In2(CN2)3 (space group R-3c); DFT-r2SCAN; mean on-site interatomic force constant (IFC) for In: 211 N/m; mean on-site interatomic force constant (IFC) for C: 893 N/m; mean on-site interatomic force constant (IFC) for N: 524 N/m
6H hexagonal perovskite Ba3SrTa2O9; DFT-r2SCAN; mean on-site interatomic force constant (IFC) for Ba: 88 N/m; mean on-site interatomic force constant (IFC) for Sr: 157 N/m; mean on-site interatomic force constant (IFC) for Ta: 573 N/m; mean on-site interatomic force constant (IFC) for O: 184 N/m
CoTi4(PO4)6 (space group R-3); r²SCAN+U; mean on-site interatomic force constant (IFC) for Co: 120 N/m; mean on-site interatomic force constant (IFC) for Ti: 406 N/m; mean on-site interatomic force constant (IFC) for P: 984 N/m; mean on-site interatomic force constant (IFC) for O: 355 N/m
monoclinic Cs2Ge2S5 (space group C2/c, No. 15); r²SCAN+rVV10; mean on-site interatomic force constant (IFC) for Cs: 28 N/m; mean on-site interatomic force constant (IFC) for Ge: 272 N/m; mean on-site interatomic force constant (IFC) for S: 134 N/m
trigonal HfVBr6 (space group P-31m, No. 162); r²SCAN+U+rVV10; mean on-site interatomic force constant (IFC) for Hf: 201 N/m; mean on-site interatomic force constant (IFC) for V: 135 N/m; mean on-site interatomic force constant (IFC) for Br: 83 N/m
NiSO4·H2O (space group C2/c); r²SCAN+U; mean on-site interatomic force constant (IFC) for Ni: 205 N/m; mean on-site interatomic force constant (IFC) for H: 244 N/m; mean on-site interatomic force constant (IFC) for S: 1236 N/m; mean on-site interatomic force constant (IFC) for O: 414 N/m
ZnInGaTe4 (space group I-4); r²SCAN+rVV10; mean on-site interatomic force constant (IFC) for Zn: 78 N/m; mean on-site interatomic force constant (IFC) for In: 119 N/m; mean on-site interatomic force constant (IFC) for Ga: 124 N/m; mean on-site interatomic force constant (IFC) for Te: 107 N/m